First-principles data

Crystal; Symmetry; Case; Functional; κ_L ∥ a (within one 100 nm grain) [W/m-K]; b-axis lattice thermal conductivity of a single 100 nm grain [W/m-K]; Grain-interior phonon thermal conductivity parallel to c at 100 nm grain size [W/m-K]
K2Sb4S7; C2/c, No. 15; T = 300 K; r2SCAN+rVV10; 0.61; 0.49; 0.68
Ba3Al2N4; Pnna, No. 52; T = 600 K; r2SCAN; 0.93; 3.5; 0.92
NiPtO4; Cmmm; at 300 K; r2SCAN+U; 13; 7.3; 44
EuCdB5O10; P21/c; at 300 K; r2SCAN; 2.2; 2.2; 1.9
ordered Ba0.25Sr0.75S; Cmmm, No. 65; T = 300 K; r2SCAN+rVV10; 3.7; 3.3; 4.2
Sr2PdSn2O8; C2/m, No. 12; T = 300 K; r2SCAN; 4.1; 6.4; 6.2
mazorite (barium phosphate); -; T = 300 K; r2SCAN; 1.4; 1.4; 1.7
Cs2Mo3O9(SeO3); P6_3, No. 173; T = 600 K; r2SCAN; 0.98; 0.98; 0.46